We ran DFT-LDA on BaPd₂In (Pmmn) and found that its cell volume V is 192.6 Å³ and its number of atoms in the cell is 8. We ran DFT (r2SCAN) on Mo₄CrAlN₂ (P6̄m2) and found that its volume of the unit cell (8 atoms) is 100.1 Å³. When Sr₃SnTiO₇ (I4mm) is calculated with DFT (PBEsol), the conventional cell volume is 324.2 Å³ and the number of atoms in the cell is 24. When Pb3Zn3(TeO6)(PO4)2 (P321) is calculated with r2SCAN+rVV10, the conventional cell volume is 312.6 Å³ and the number of formula units Z is 1. When TiO2(B) (C2/m) is calculated with DFT (PBE), the volume of the conventional unit cell is 292.8 Å³ and the number of formula units Z is 8. We ran DFT (r2SCAN) on BaIn₂O₄ (P6₃22) and found that its unit cell volume is 269.9 Å³ and its number of formula units Z is 2. We ran PET-MAD-S 1.6 (machine-learned potential) on VReAs (P4/nmm) and found that its cell volume V (6 atoms) is 92.47 Å³ and its volume per atom is 15.41 Å³. When Na₄C₄P₃N (Fmm2) is calculated with DFT (r2SCAN), the unit cell volume (Z = 4) is 1013 Å³. When MoMnCo₂ (Fm3̄m) is calculated with DFT (r2SCAN), the unit cell volume (16 atoms) is 202.7 Å³ and the volume per atom is 12.67 Å³. When 2H graphite (carbon) is calculated with vdW-DF-cx, the unit cell volume (4 atoms) is 34.64 Å³. When pretulite (scandium phosphate) is calculated with DFT (r2SCAN), the cell volume V is 252.1 Å³, the number of formula units Z is 4 and the volume per atom is 10.51 Å³. When Bi₃SbSe₄S₄ (Cm) is calculated with vdW-DF-cx, the unit cell volume is 609.1 Å³, the number of formula units Z is 2 and the volume per atom is 25.38 Å³. We ran DFT (r2SCAN) on hcp Li (P63/mmc) and found that its volume of the conventional unit cell is 40.71 Å³ and its number of atoms in the cell is 2. We ran DFT-LDA on Ga₂TeSe (P4/mmm) and found that its unit-cell volume is 87.71 Å³, its number of formula units Z is 1 and its volume per atom is 21.93 Å³. We ran mBEEF on LiSr₄Ta₂NbO₁₂ (I4/mmm) and found that its cell volume V is 523.1 Å³ and its number of formula units Z is 2. We ran PET-MAD-S 1.6 (machine-learned potential) on Ba₂Au₆ZnGa (R3̄m) and found that its unit cell volume (hexagonal axes) is 726.5 Å³ and its number of formula units Z is 3. We ran DFT (r2SCAN) on KRbLaYTe4 (P2/m) and found that its unit cell volume is 309.7 Å³ and its number of atoms in the cell is 8. We ran EAM (force field) on PtCo₇ (P6̄m2) and found that its conventional cell volume (8 atoms) is 91.06 Å³. When Zr₅Al₃ (I4/mcm) is calculated with DFT (r2SCAN), the cell volume V (Z = 4) is 663.4 Å³ and the volume per atom is 20.73 Å³. When ordered InSb₀.₂₅As₀.₇₅ (P4̄3m) is calculated with TPSS, the cell volume V is 247.2 Å³ and the number of atoms in the cell is 8. When Bi₂OS₂ (Ibam) is calculated with DFT (PBEsol), the volume of the conventional unit cell (Z = 4) is 424.7 Å³. We ran DFT (PBEsol) on Fr₂Cu₂TiTe₄ (C222) and found that its unit-cell volume (Z = 2) is 573.6 Å³. When Au₅InF₈ (I4̄m2) is calculated with vdW-DF2, the cell volume (28 atoms) is 445.2 Å³. When Sn2GeSiO8 (C2) is calculated with DFT (PBEsol), the unit-cell volume is 379.4 Å³, the number of atoms in the cell is 24 and the volume per atom is 15.81 Å³.